[revPBE] rhombohedral Al1 As1 B1 N1 [R3m]: unit-cell volume (hexagonal axes, Z = 3) = 153.7 Å³, volume per atom = 12.81 Å³
[HISS] tetragonal Pd3 Ta1 Ti4 [P4/mmm]: unit cell volume = 127.4 Å³, number of atoms in the cell = 8
[BEEF-vdW] tetragonal As4 Be1 Pb2 Zn1 [I-4]: unit-cell volume = 421.8 Å³, number of atoms in the cell = 16, volume per atom = 26.36 Å³
[r2SCANh] orthorhombic Co2 O5 Sr2 [Ima2]: volume of the conventional unit cell (36 atoms) = 476.3 Å³, volume per atom = 13.23 Å³
[PBEsol] trigonal C8 Nb3 Si5 [P3m1]: unit cell volume = 187.7 Å³, number of atoms in the cell = 16
[HSE12s] 1T-PdSe₂: cell volume (3 atoms) = 60.49 Å³, volume per atom = 20.16 Å³
[HSE06] tetragonal Cu1 In1 Sn1 [P4₂/mmc]: volume of the conventional unit cell (6 atoms) = 130.6 Å³
[LDA] orthorhombic Ag1 Al1 Ga2 La1 [Imm2]: unit-cell volume = 196.6 Å³, number of atoms in the cell = 10, volume per atom = 19.66 Å³
[WC] hexagonal Sc2 Se1 Te1 [P6₃/mmc]: unit cell volume (8 atoms) = 177.6 Å³
[PET-OMat-S (machine-learned potential)] rock-salt YBi [Fm-3m]: unit-cell volume = 254.9 Å³, number of atoms in the cell = 8
[MACE-MPA-0 (machine-learned potential)] hexagonal Ag2 K2 Se1 Te1 [P-6m2]: conventional cell volume = 186.5 Å³, number of atoms in the cell = 6, volume per atom = 31.09 Å³
[PET-MAD-S 1.6 (machine-learned potential)] orthorhombic Ge2 Sn2 Y3 [Cmcm]: unit cell volume (28 atoms) = 692.8 Å³
[r2SCAN] cubic Cu4 Ni1 Ta1 [F-43m]: unit cell volume = 294.7 Å³, number of atoms in the cell = 24
[r2SCAN+rVV10] tetragonal Ba11 O24 Ra1 Te4 [I4₁/a]: cell volume V = 2626 Å³, number of atoms in the cell = 160
[PBE+D3(BJ)] 1T-TiTe2 [P-3m1]: volume of the conventional unit cell (Z = 1) = 75.46 Å³
[r2SCAN] Na2PtH6 [I4/mmm]: unit cell volume = 225.9 Å³, number of atoms in the cell = 18